compound  space group  system  theory  remark  result
La2Rh2Cd  P4/mbm  -  r²SCAN  -  La 5d projected DOS at the Fermi level (states/eV per La atom) 0.66; La 4f projected DOS at the Fermi level (states/eV per La atom) 0.086; Rh 4d projected DOS at the Fermi level (states/eV per Rh atom) 0.41; Cd 4d projected DOS at the Fermi level (states/eV per Cd atom) 0.018
Ca2Cu3Zn  Fmmm  neutral Zn vacancy, 36-atom cell, from the pure elements  r2SCAN+rVV10  doubtful: it includes the strain energy of another functional's geometry  formation energy E_f 0.96 eV
Ba4SbI5  C2/m, No. 12  -  r²SCAN  doubtful: differences from other cells or methods may come from unequal k-meshes, smearings or other settings  average high-frequency dielectric constant 3.903
Pt3NbCa2Si4  P-4m2, No. 115  -  r²SCAN  -  ρλ product along the least favorable axis 130 ×10⁻¹⁶ Ω m²
film of Nb (110) on SrO2 (001)  -  -  r2SCAN+rVV10 with HSE06 band edges  this method failed a lab check: a barrier's change between two metals on one substrate  n-type Schottky barrier height 2.59 eV; p-type Schottky barrier height 2.12 eV
Sc2Mn3Rh  P63/mmc  -  r²SCAN  -  volume per atom 16.5 Å^3/atom
Sn2Sc6As  P-62m, No. 189  -  r²SCAN  -  logarithmic volume derivative of the magnetic moment 2.16; hydrostatic bulk modulus 76.7 GPa
PtPd2Mo  I4/mmm, No. 139  -  r²SCAN  -  mean Bader atomic volume of molybdenum 13.1 Å³; mean Bader atomic volume of palladium 14.7 Å³; mean Bader atomic volume of platinum 17.3 Å³
Rh7Cr  Fm-3m, No. 225  -  r²SCAN  -  small-sphere absorption in water over the 400–700 nm range 8.0 μm²/μm³; small-sphere absorption in water over the 700–1350 nm range 1.7 μm²/μm³
CrMo3  Pm-3n, No. 223  -  rMS-RPBEl  -  volume per atom 14.7 Å^3/atom
HfCu2Te3  C2/m, No. 12  -  HSE06 + SOC  -  thermoelectric power of the undoped crystal along its least conducting principal axis at 300 K 212 μV/K; thermoelectric power of the undoped crystal along its least conducting principal axis at 600 K 205 μV/K; thermoelectric power of the undoped crystal along its least conducting principal axis at 900 K 192 μV/K
Na2SrP4O12  P4/nbm  -  r²SCAN  -  heat capacity per unit mass at constant volume and 298 K 0.694 kJ/(kg K)
Y5Ge2B8  P4/mbm  -  r²SCAN  -  mean Bader atomic volume of yttrium 14.8 Å³; mean Bader atomic volume of germanium 28.6 Å³; mean Bader atomic volume of boron 10.4 Å³
Ga3AsS3  Cm  (20-1) surface  r2SCAN+rVV10  may be polar  surface energy γ 0.70 J m-2
BaMgGe  P213  -  r2SCAN shifted to the HSE06 gap  -  long-wavelength index of refraction 3.78; clamped-ion dielectric permittivity ε(∞) 14.3; refractive index at 589 nm 4.19; direct-transition absorption onset at α = 1 × 10⁴ cm⁻¹ 1.35 eV; calculated onset energy in excess of the band gap E_g 0.53 eV; direct-transition absorption onset at α = 10 × 10⁴ cm⁻¹ 1.41 eV
PbTl3Cs3Br8  R-3m, No. 166  -  r2SCAN+rVV10  -  electron density-of-states effective mass 0.56 m₀; effective density of states in the conduction band at 300 K 1.1e+19 per cm³; E_CB2 − E_CB1 0.64 eV; hole eff. mass 2.4 m₀; effective hole mass for density of states calculations 4.5 m₀; effective density of states at the valence band edge at 300 K 2.4e+20 per cm³